DFT results

## Lu2MnSe4 spinel, S on the Se site (S(Se)), 12.5% S doping
r2SCAN meta-GGA results
net spin magnetisation per cell: 10 μB
max. atomic spin moment m_s: 4.464 μB

## Ag2In4Ga (C2/m, no. 12)
r2SCAN meta-GGA results
optical absorption per unit volume of a small spherical particle in water between 400 and 700 nm: 8.3 μm²/μm³
optical absorption per unit volume of a small spherical particle in water between 700 and 1350 nm: 1.9 μm²/μm³

## Y6BS5 (C2/m, no. 12)
r2SCAN meta-GGA results
Im ε_inter at ħω = 0.5 eV: 13
Im ε_inter at ħω = 0.75 eV: 7.6
Im ε_inter at ħω = 1 eV: 4.2
Im ε_inter at ħω = 1.25 eV: 2.7
Im ε_inter at ħω = 1.5 eV: 3.7
Im ε_inter at ħω = 2 eV: 5.2

## MoPdPt (Cmmm, no. 65)
DFT-LDA results
volume: 15 A^3/atom

## Ta2MnCoRu4 (P4/mmm, no. 123)
r2SCAN meta-GGA results
net spin moment: 0.9 μ_B/atom

## Ba2Rh3Ir2B4 (Fmmm, no. 69)
r2SCAN meta-GGA results
density of states at the Fermi energy: 0.41 per eV per atom

## Ni2MnTe3 (P63/mmc)
r2SCAN meta-GGA results
net spin moment: 0.0 μ_B/atom

## C7H7N5 (P2_1/c, no. 14)
r2SCAN+rVV10 results
m*_h,b: 5.4 m0
effective hole mass along a direction tilted 10° from the normal to the b–c plane: 7.7 m0
m_h* (10° from c): 14 m0